{"compound": "K3InP2", "space_group": "Ibam", "method": "r2SCAN+rVV10", "vibrational entropy at 50 K [J/(mol K)]": 34.8, "vibrational entropy at 100 K [J/(mol K)]": 91.8, "vibrational entropy at 200 K [J/(mol K)]": 177.0, "vibrational entropy at 298 K [J/(mol K)]": 232.2, "vibrational entropy at 600 K [J/(mol K)]": 334.2, "vibrational entropy at 1000 K [J/(mol K)]": 410.4}
{"compound": "Y2Pt4In3Ge", "space_group": "P-4m2", "method": "r²SCAN", "distance to the convex hull [meV/atom]": 203, "cohesive energy [eV/atom]": 4.98, "total DOS at the Fermi energy [per eV per atom]": 0.30, "band value of the electronic specific heat coefficient [mJ/(mol K²)]": 7.0, "mass density [g/cc]": 11.03, "E_form (SOC) [eV/atom]": -0.760}
{"compound": "YPtGe", "space_group": "P-6m2", "method": "r²SCAN", "distance to the convex hull [meV/atom]": 49, "cohesive energy [eV/atom]": 5.75, "total DOS at the Fermi energy [per eV per atom]": 0.48, "band value of the electronic specific heat coefficient [mJ/(mol K²)]": 3.39, "mass density [g/cc]": 9.93, "E_form (SOC) [eV/atom]": -1.173}
{"compound": "Mg14AgIn", "space_group": "P4/mmm", "method": "r²SCAN", "distance to the convex hull [meV/atom]": 34, "cohesive energy [eV/atom]": 1.85, "total DOS at the Fermi energy [per eV per atom]": 0.36, "band value of the electronic specific heat coefficient [mJ/(mol K²)]": 13.6, "mass density [g/cc]": 2.67}
{"compound": "PrVO4", "space_group": "I41/amd", "method": "r²SCAN", "vibrational entropy at 50 K [J/(mol K)]": 8.4, "vibrational entropy at 100 K [J/(mol K)]": 32.4, "vibrational entropy at 200 K [J/(mol K)]": 82.8, "vibrational entropy at 298 K [J/(mol K)]": 123.0, "vibrational entropy at 600 K [J/(mol K)]": 211.2, "vibrational entropy at 1000 K [J/(mol K)]": 283.2}
{"compound": "ordered Ge0.125Si0.875", "space_group": "P-43m", "method": "r²SCAN", "heat capacity at constant volume (50 K) [J/(mol K)]": 2.7, "heat capacity at constant volume (100 K) [J/(mol K)]": 8.0, "heat capacity at constant volume (200 K) [J/(mol K)]": 16.2, "heat capacity at constant volume (298 K) [J/(mol K)]": 20.1, "heat capacity at constant volume (600 K) [J/(mol K)]": 23.6, "heat capacity at constant volume (1000 K) [J/(mol K)]": 24.4}
{"compound": "Pt2AsTe", "space_group": "R3m", "method": "r2SCAN+rVV10", "distance to the convex hull [meV/atom]": 112, "cohesive energy [eV/atom]": 4.75, "total DOS at the Fermi energy [per eV per atom]": 0.38, "band value of the electronic specific heat coefficient [mJ/(mol K²)]": 3.56, "mass density [g/cc]": 11.75, "E_form (SOC) [eV/atom]": -0.273}
{"compound": "Mg12Ag2Ga5", "space_group": "C2/m", "method": "r²SCAN", "distance to the convex hull [meV/atom]": 78, "cohesive energy [eV/atom]": 2.22, "total DOS at the Fermi energy [per eV per atom]": 0.31, "band value of the electronic specific heat coefficient [mJ/(mol K²)]": 13.7, "mass density [g/cc]": 3.71}
{"compound": "Y3CuAl3", "space_group": "C2/m", "method": "r²SCAN", "distance to the convex hull [meV/atom]": 30, "cohesive energy [eV/atom]": 4.31, "total DOS at the Fermi energy [per eV per atom]": 0.63, "band value of the electronic specific heat coefficient [mJ/(mol K²)]": 10.43, "mass density [g/cc]": 4.28}
{"compound": "TaNi2Te2", "space_group": "Pnma", "system": "atomically thin sheet, 1-layer-thick film", "method": "PBEsol+DMFT", "Sommerfeld coefficient γ [mJ/(mol K²)]": 5.930}
{"compound": "PdNiInSn", "space_group": "P4mm", "method": "PBEsol+DMFT", "Sommerfeld coefficient γ [mJ/(mol K²)]": 4.496}
{"compound": "Sc3PtGa2", "space_group": "P4/mmm", "method": "r²SCAN", "distance to the convex hull [meV/atom]": 46, "cohesive energy [eV/atom]": 4.78, "total DOS at the Fermi energy [per eV per atom]": 0.35, "band value of the electronic specific heat coefficient [mJ/(mol K²)]": 4.98, "mass density [g/cc]": 7.08, "E_form (SOC) [eV/atom]": -0.866}
{"compound": "Ba3CaFe2O9", "space_group": "P63/mmc", "method": "r2SCAN+U", "heat capacity at constant volume (50 K) [J/(mol K)]": 63, "heat capacity at constant volume (100 K) [J/(mol K)]": 142, "heat capacity at constant volume (200 K) [J/(mol K)]": 248, "heat capacity at constant volume (298 K) [J/(mol K)]": 300, "heat capacity at constant volume (600 K) [J/(mol K)]": 351, "heat capacity at constant volume (1000 K) [J/(mol K)]": 366}
{"compound": "Pt3Ag5", "space_group": "C2/m", "method": "r²SCAN", "distance to the convex hull [meV/atom]": 43, "cohesive energy [eV/atom]": 3.94, "total DOS at the Fermi energy [per eV per atom]": 0.56, "band value of the electronic specific heat coefficient [mJ/(mol K²)]": 10.48, "mass density [g/cc]": 14.27, "E_form (SOC) [eV/atom]": -0.013}
{"compound": "ScTi3", "space_group": "P63/mmc", "method": "r²SCAN", "distance to the convex hull [meV/atom]": 75, "cohesive energy [eV/atom]": 4.45, "total DOS at the Fermi energy [per eV per atom]": 0.86, "band value of the electronic specific heat coefficient [mJ/(mol K²)]": 8.12, "mass density [g/cc]": 4.15}
{"compound": "TiSb2", "space_group": "I4/mcm", "method": "a learned potential, harmonic, on a structure that the potential relaxed and DFT didn't", "upper-to-lower edge frequency ratio of the lowest phonon band gap (machine-learning potential, 1 if no gap)": 1.04, "MLIP zero-point energy E_ZPE [meV/atom]": 29.6, "S_vib (298 K, MLIP) [J/(mol K)]": 104.1}